DFT results

Crystal & Symmetry & System & Method & Remark & Result \\
\hline
triclinic YKHP$_3$O$_{10}$ & P-1, triclinic & free carriers (electrons) & HSE06 + SOC & - & Seebeck coefficient at 600 K and a carrier concentration of 1e+18 cm⁻³ -503 μV K⁻¹; Seebeck coefficient at 600 K and a carrier concentration of 1e+19 cm⁻³ -307 μV K⁻¹; Seebeck coefficient at 600 K and a carrier concentration of 1e+20 cm⁻³ -131 μV K⁻¹ \\
orthorhombic germanium(II) oxide & Pmn2$_1$, orthorhombic & free carriers (electrons) & HSE06 + SOC & - & Seebeck coefficient at 600 K and a carrier concentration of 1e+18 cm⁻³ -602 μV K⁻¹; Seebeck coefficient at 600 K and a carrier concentration of 1e+19 cm⁻³ -405 μV K⁻¹; Seebeck coefficient at 600 K and a carrier concentration of 1e+20 cm⁻³ -214 μV K⁻¹; Seebeck coefficient at 600 K and a carrier concentration of 1e+21 cm⁻³ -68 μV K⁻¹ \\
orthorhombic ZnCdO$_2$ & Pmn2$_1$, orthorhombic & p-type carriers & HSE06 + SOC & - & Seebeck coefficient at 600 K and a carrier concentration of 1e+18 cm⁻³ 756 μV K⁻¹; Seebeck coefficient at 600 K and a carrier concentration of 1e+19 cm⁻³ 557 μV K⁻¹; Seebeck coefficient at 600 K and a carrier concentration of 1e+20 cm⁻³ 361 μV K⁻¹; Seebeck coefficient at 600 K and a carrier concentration of 1e+21 cm⁻³ 174 μV K⁻¹ \\
rhombohedral GaSiTe & R-3m, rhombohedral & p-type carriers & HSE06 + SOC & - & Seebeck coefficient at 600 K and a carrier concentration of 1e+18 cm⁻³ 452 μV K⁻¹; Seebeck coefficient at 600 K and a carrier concentration of 1e+19 cm⁻³ 259 μV K⁻¹; Seebeck coefficient at 600 K and a carrier concentration of 1e+20 cm⁻³ 102 μV K⁻¹ \\
triclinic C$_{20}$H$_{12}$FeN$_8$Pd & P-1, triclinic & free carriers (electrons) & r2SCAN + SOC & The undoped crystal's own electrons and holes change the coefficient by 10 μV/K or more up to 10¹⁸ per cm³ at 900 K, and the second set's often at heavier doping and lower temperature too. Those values hang on the gap, and on giving electrons and holes the same relaxation time. r2SCAN usually makes a gap too narrow; The electrons are so heavy that they may hop rather than move in bands, which the calculation assumes & Seebeck coefficient at 600 K and a carrier concentration of 1e+18 cm⁻³ -739 μV K⁻¹; Seebeck coefficient at 600 K and a carrier concentration of 1e+19 cm⁻³ -540 μV K⁻¹; Seebeck coefficient at 600 K and a carrier concentration of 1e+20 cm⁻³ -340 μV K⁻¹; Seebeck coefficient at 600 K and a carrier concentration of 1e+21 cm⁻³ -124 μV K⁻¹ \\
monoclinic Ba$_2$GeP$_2$ & P2$_1$/c, monoclinic & free carriers (electrons) & HSE06 + SOC & - & Seebeck coefficient at 600 K and a carrier concentration of 1e+18 cm⁻³ -603 μV K⁻¹; Seebeck coefficient at 600 K and a carrier concentration of 1e+19 cm⁻³ -406 μV K⁻¹; Seebeck coefficient at 600 K and a carrier concentration of 1e+20 cm⁻³ -215 μV K⁻¹; Seebeck coefficient at 600 K and a carrier concentration of 1e+21 cm⁻³ -60 μV K⁻¹ \\
cubic barium bismuth oxide & Fm-3m, cubic & free carriers (electrons) & HSE06 + SOC & - & Seebeck coefficient at 600 K and a carrier concentration of 1e+18 cm⁻³ -85 μV K⁻¹; Seebeck coefficient at 600 K and a carrier concentration of 1e+19 cm⁻³ -175 μV K⁻¹; Seebeck coefficient at 600 K and a carrier concentration of 1e+20 cm⁻³ -128 μV K⁻¹ \\
monoclinic LaP$_7$ & P2$_1$/c, monoclinic & p-type carriers & HSE06 + SOC & - & Seebeck coefficient at 600 K and a carrier concentration of 1e+18 cm⁻³ 703 μV K⁻¹; Seebeck coefficient at 600 K and a carrier concentration of 1e+19 cm⁻³ 505 μV K⁻¹; Seebeck coefficient at 600 K and a carrier concentration of 1e+20 cm⁻³ 308 μV K⁻¹; Seebeck coefficient at 600 K and a carrier concentration of 1e+21 cm⁻³ 120 μV K⁻¹ \\
monoclinic calcium gallogermanate & C2, monoclinic & p-type carriers & r2SCAN + SOC & The holes are so heavy that they may hop rather than move in bands, which the calculation assumes & Seebeck coefficient at 600 K and a carrier concentration of 1e+18 cm⁻³ 777 μV K⁻¹; Seebeck coefficient at 600 K and a carrier concentration of 1e+19 cm⁻³ 578 μV K⁻¹; Seebeck coefficient at 600 K and a carrier concentration of 1e+20 cm⁻³ 380 μV K⁻¹; Seebeck coefficient at 600 K and a carrier concentration of 1e+21 cm⁻³ 176 μV K⁻¹ \\
rhombohedral CdK$_4$Br$_6$ & R-3c, rhombohedral & free carriers (electrons) & r2SCAN + SOC & - & Seebeck coefficient at 600 K and a carrier concentration of 1e+18 cm⁻³ -486 μV K⁻¹; Seebeck coefficient at 600 K and a carrier concentration of 1e+19 cm⁻³ -291 μV K⁻¹; Seebeck coefficient at 600 K and a carrier concentration of 1e+20 cm⁻³ -119 μV K⁻¹ \\
monazite-type yttrium orthophosphate & - & free carriers (electrons) & HSE06 + SOC & - & Seebeck coefficient at 600 K and a carrier concentration of 1e+18 cm⁻³ -711 μV K⁻¹; Seebeck coefficient at 600 K and a carrier concentration of 1e+19 cm⁻³ -513 μV K⁻¹; Seebeck coefficient at 600 K and a carrier concentration of 1e+20 cm⁻³ -319 μV K⁻¹; Seebeck coefficient at 600 K and a carrier concentration of 1e+21 cm⁻³ -152 μV K⁻¹ \\
orthorhombic germanium(IV) selenide & Fdd2, orthorhombic & p-type carriers & HSE06 + SOC & - & Seebeck coefficient at 600 K and a carrier concentration of 1e+18 cm⁻³ 763 μV K⁻¹; Seebeck coefficient at 600 K and a carrier concentration of 1e+19 cm⁻³ 565 μV K⁻¹; Seebeck coefficient at 600 K and a carrier concentration of 1e+20 cm⁻³ 367 μV K⁻¹; Seebeck coefficient at 600 K and a carrier concentration of 1e+21 cm⁻³ 175 μV K⁻¹ \\